Computed values

Task: estimate the a learned potential, harmonic, on a structure that the potential relaxed and DFT didn't result for Ag3 Mo2 Tc3 Zn4 (P4/mmm, no. 123).
Answer: upper-to-lower edge frequency ratio of the lowest phonon band gap (machine-learning potential, 1 if no gap) 1, MLIP zero-point energy E_ZPE 28.0 meV atom⁻¹ and S_vib (298 K, MLIP) 430 J/(mol K)

Task: estimate the LDA result for Ge1 N2 Zn1 (R-3m, no. 166).
Answer: lowest zone-center optical phonon frequency (negative if imaginary) 97.65 cm-1, average linear thermal expansion coefficient at 300 K 11.67 ppm/K, in-plane (⊥ c) coefficient of linear thermal expansion at 300 K 10.73 ppm/K, linear thermal expansion coefficient parallel to the c axis at 300 K 13.55 ppm/K, Gruneisen gamma at 300 K 2.300 and heat capacity at constant pressure (300 K) 80.24 J/(mol K)

Q: What does PET-OMAD-S (machine-learned potential) give for ordered Cs0.5Rb0.5F (P4/mmm, no. 123)?
A: The average linear thermal expansion coefficient at 300 K is 41.20 ppm/K, the Gruneisen gamma at 300 K is 1.974, the heat capacity at constant pressure (300 K) is 51.96 J/(mol K) and the S(298.15 K) is 89.16 J/(mol K).

Task: estimate the PBEsol, harmonic result for Hf1 Mg1 O3 (R3c, no. 161).
Answer: ratio of upper to lower edge frequency of the lowest phonon band gap (PBEsol, 1 if no gap) 1.33, phonon zero-point energy (ZPE) with the PBEsol functional 66.6 meV atom⁻¹, S_vib (298 K, PBEsol) 91.5 J/(mol K) and vibrational heat capacity at 298 K from PBEsol harmonic phonon calculations 95.5 J/(mol K)

When LaRh2 (Fd-3m) is measured, the Sommerfeld coefficient is 6.39 mJ/(mol K²).
Task: estimate the r2SCAN with the coupling to phonons result for C15 LaRh2 (Fd-3m, no. 227).
Answer: Sommerfeld constant γ from r2SCAN 3.93 mJ/(mol K²)

Q: What does PBEsol, harmonic, at constant volume give for ScAuGe (P-6m2) (element: Au)?
A: The vibrational heat capacity at 298 K from PBEsol harmonic phonon calculations is 71.1 J/(mol K).

Task: estimate the PBEsol result for ordered Si0.75Ge0.25O2 (Immm, no. 71).
Answer: average linear thermal expansion coefficient at 300 K 4.635 ppm/K, Gruneisen gamma at 300 K 1.246, heat capacity at constant pressure (300 K) 45.09 J/(mol K) and S(298.15 K) 29.139 J/(mol K)

Experiment gives ScTaO4 (P2/c) a melting point of 2300 °C, or 2573 K.
Task: estimate the PET-MAD corrected by r2SCAN, by thermodynamic integration result for wolframite-type ScTaO4 (P2/c).
Answer: temperature of fusion (T_fus) 2037 K, heat of fusion by a potential corrected by DFT 127.2 kJ/mol and solid-to-liquid volume change predicted by a DFT-corrected ML potential 11.6 %

Q: What does a learned potential, harmonic, on a structure that the potential relaxed and DFT didn't give for TlSbTe2 (P-1)?
A: The upper-to-lower edge frequency ratio of the lowest phonon band gap (machine-learning potential, 1 if no gap) is 1.15, the MLIP zero-point energy E_ZPE is 14.6 meV atom⁻¹ and the S_vib (298 K, MLIP) is 214.0 J/(mol K).

In the lab, BaF2 (Fm-3m) shows a Grüneisen parameter of 1.57 (CaF2 structure, thermodynamic), a heat capacity of 71.1 J/(mol K) (300.7 K) and a standard entropy of 96.4 J/(mol K) (298 K).
Task: estimate the PET-OMAD-S (machine-learned potential) result for cubic BaF2.
Answer: average linear thermal expansion coefficient at 300 K 20.57 ppm/K, Gruneisen gamma at 300 K 1.898, heat capacity at constant pressure (300 K) 72.54 J/(mol K) and S(298.15 K) 98.94 J/(mol K)

Q: What does PBEsol give for ordered Sc0.75In0.25N (Pm-3m, no. 221)?
A: The average linear thermal expansion coefficient at 300 K is 8.627 ppm/K, the Gruneisen gamma at 300 K is 1.872, the heat capacity at constant pressure (300 K) is 39.84 J/(mol K) and the S(298.15 K) is 35.92 J/(mol K).

Q: What does PBEsol, quasi-harmonic to first order, at constant pressure, with the electrons' part, if any give for B6 Cr2 Pu1 (Immm, no. 71)?
A: The molar heat capacity C_p at 300 K using the PBEsol functional is 146.7 J/(mol K).